Simulation summary

We ran GGA-PBEsol on the (202̄3) facet of ThPt₄Si (thorium platinum silicide) (P6/mmm, No. 191) and found that its E_surf is 1.59 J m⁻².
We ran r²SCAN on the (151) facet of Ca₂Pt₈Si (calcium platinum silicide) (Amm2, No. 38) and found that its E_surf is 1.50 J m⁻².
We ran r²SCAN on the (221) facet of W₂Be₃Si (tungsten beryllium silicide) (P4₃32, No. 212) and found that its E_surf is 2.65 J m⁻².
When the (112̄0) facet of intermetallic PtAg₂Cu₄ (R3m, No. 160) (thickness t = 4.1 Å) is calculated with MACE-MPA-0 (machine-learned potential), the E_surf is 1.27 J m⁻².
When the (01-12) surface of Y2TeSe (R3m) is calculated with r²SCAN, the E_surf is 0.77 J m⁻².
When the (010) surface of PbHfO4 (P2/c) is calculated with r²SCAN, the E_surf is 1.03 J m⁻².
We ran r²SCAN on the (331) surface of MgPt7 (Fm-3m) and found that its E_surf is 1.93 J m⁻².
When the (011) surface of Mo5Cr11 (Pm) is calculated with r2SCAN+rVV10, the E_surf is 3.00 J m⁻².
When the (331) facet of inverse Heusler CoFe₂Si (F4̄3m, No. 216) is calculated with r²SCAN, the E_surf is 2.46 J m⁻².
When the (001) facet of ordered KIn₀.₅Ga₀.₅Se₀.₅S₁.₅ (C2/c, No. 15) is calculated with r²SCAN, the E_surf is 0.26 J m⁻².
When the (011̄1) facet of CaSe₂Si₂ (P3̄m1, No. 164) is calculated with r2SCAN+rVV10, the E_surf is 0.74 J m⁻².
We ran r²SCAN on the (001) facet of YHfSb (yttrium hafnium antimonide) (P4/nmm, No. 129) and found that its E_surf is 0.87 J m⁻².